Calculated properties

According to r2SCAN+rVV10 with HSE06 band edges, a substitutional bromine impurity at the selenium site in Mg3TeSe2 in Cc (Wyckoff position 4a at (0.39, 0.25, 0.63), chemical potentials most favourable to the defect) has a formation energy with the Fermi level at midgap of -0.08 eV.
At the r2SCAN+rVV10 with HSE06 band edges level, a calcium antisite on the barium site in BaCaZnP2 in Cmc21 (at the chemical potential limit most favorable to the defect) shows a formation energy with the Fermi level at midgap of 0.16 eV.
According to r2SCAN with HSE06 band edges, a substitutional chlorine impurity at the oxygen site in aragonite CaCO3 (4c position, (x, y, z) = (0.1, 0.25, 0.58), growth chemical potentials minimizing the defect's E_form) has a formation energy with the Fermi level at midgap of 2.97 eV.
At the r2SCAN with HSE06 band edges level, interstitial O in ZnRh2O4 in Fd-3m (in the growth that favours it most) (remark: further charges may be stable) shows a formation energy with the Fermi level at midgap of 2.80 eV.
According to r2SCAN with HSE06 band edges, a gallium antisite on the zinc site in ZnGa2S4 in P-42m (at the chemical potential limit most favorable to the defect) (remark: further charges may be stable) has a formation energy with the Fermi level at midgap of -0.25 eV.
According to r2SCAN with HSE06 band edges, Si on Ga's site in BaGa2Ge2O8 in P21/c (site 4e at 0.07 0.69 0.06, in the growth that favours it most) has a formation energy with the Fermi level at midgap of -0.78 eV.
According to r2SCAN+rVV10 with HSE06 band edges, the cesium vacancy in CsNiCl3-type CsCdBr3 (at the chemical potential limit most favorable to the defect) (remark: further charges may be stable) has a formation energy with the Fermi level at midgap of 0.90 eV.
According to r2SCAN with HSE06 band edges, a magnesium antisite on the barium site in 1:2 ordered perovskite Ba3MgTa2O9 (Wyckoff position 1a at (0, 0, 0), chemical potentials most favourable to the defect) has a formation energy with the Fermi level at midgap of 1.74 eV.
According to r2SCAN with HSE06 band edges, a substitutional nickel impurity at the zinc site in Zn2VN3 in Cmc21 (Δμ from equilibrium with the host's decomposition products) (remark: further charges may be stable) has a formation energy with the Fermi level at midgap of 2.43 eV.
According to r2SCAN with HSE06 band edges, a substitutional tungsten impurity at the silicon site in zinc blende Ge0.5Si0.5 in F-43m (at the chemical potential limit most favorable to the defect) (remark: further charges may be stable) has a formation energy with the Fermi level at midgap of 4.55 eV.
At the r2SCAN with HSE06 band edges level, Na on Ga's site in zinc-blende GaAs in F-43m (in the growth that favours it most) (remark: further charges may be stable) shows a formation energy with the Fermi level at midgap of 2.19 eV.
At the r2SCAN with HSE06 band edges level, the titanium vacancy in double perovskite La2MgTiO6 (at the chemical potential limit most favorable to the defect) (remark: further charges may be stable) shows a formation energy with the Fermi level at midgap of 2.34 eV.